Simulation summary

[GGA-PBEsol] NiCuAl3 (P3m1, #156): density = 4.840 g/cm³, mean distance to the nearest neighbour = 2.424 Å, lattice constant a = 4.061 Å, lattice constant c = 4.881 Å, mean distance from the Ni site to its 11 nearest neighbours = 2.544 Å
[r²SCAN+rVV10] chalcopyrite-type silver iron disulfide: density = 4.63 g/cm³, energy above competing phases = 7 meV/atom, cohesive energy = 3.98 eV/atom [expt.: density 4.53 g/cm³ (chalcopyrite)]
[r²SCAN] BeZrN2 (P21/c): density = 5.31 g/cm³, energy above competing phases = 99 meV/atom, cohesive energy = 6.23 eV/atom
[r²SCAN+U] Ba2U2ZrO10 (I4/mmm, #139), no spin: density = 7.51 g/cm³
[r²SCAN] Ba2EuO3 (P-3m1): density = 6.82 g/cm³, energy above competing phases = 25 meV/atom, cohesive energy = 5.29 eV/atom, states at Fermi level = 0.57 per eV per atom
[r²SCAN] Na3Gd2Ir2O8 (P2): density = 7.42 g/cm³, energy above competing phases = 127 meV/atom, cohesive energy = 5.20 eV/atom
[r²SCAN+rVV10] PbBi2Te2 (R-3m, #166): density = 8.71 g/cm³, energy above competing phases = 165 meV/atom, cohesive energy = 2.77 eV/atom, states at Fermi level = 0.74 per eV per atom
[r²SCAN+rVV10] Zr3N3SF (R-3m): density = 5.67 g/cm³, cohesive energy = 6.88 eV/atom
[r²SCAN+rVV10] W3TeSe2S3 (Cm): density = 8.36 g/cm³, energy above competing phases = 18 meV/atom, cohesive energy = 5.37 eV/atom
[r²SCAN+rVV10] Cs2ReCl6 (cesium hexachlororhenate(IV)) (Fm-3m, #225): density = 4.20 g/cm³, energy above competing phases = -134 meV/atom, cohesive energy = 3.65 eV/atom
[r²SCAN+U] Ca2AgFeO6 (P21/c): density = 4.92 g/cm³, energy above competing phases = 94 meV/atom
[r²SCAN] TiVH (P4/nmm, #129): density = 5.02 g/cm³, energy above competing phases = 46 meV/atom, cohesive energy = 4.13 eV/atom, states at Fermi level = 0.70 per eV per atom